monoclinic As₂O₃ (space group P2₁); hybrid DFT (HSE06); theoretical band gap 4.6 eV; vs lab value: As2O3 (monoclinic, P21/c): band gap 4.0 eV
monoclinic Ce₂MnO₂S₂ (space group C2/m); hybrid DFT (HSE06); theoretical band gap 2.7 eV
Rh2CuZn (space group C2/m); DFT (r2SCAN); theoretical band gap 0.0 eV
CuHPO3·2H2O (space group P212121); hybrid DFT (HSE06); theoretical band gap 4.4 eV
tetragonal Ba₂SrWO₆ (space group I4/m); hybrid DFT (HSE06); theoretical band gap 4.4 eV
triclinic MgCd₂ZnSe₄ (space group P1); LC-ωPBE; theoretical band gap 6.7 eV
monoclinic ZrSnS₂Te₂ (space group Cm); DFT-LDA; theoretical band gap 0.0 eV
monoclinic SnGe (space group P2₁); r2SCAN+D3(BJ)-ATM; theoretical band gap 0.3 eV